Calculated properties

Task: estimate the r2SCAN meta-GGA result for W2Re5SiB2 (P4/mbm, no. 127).
Answer: total magnetic moment 0.00 μB per formula unit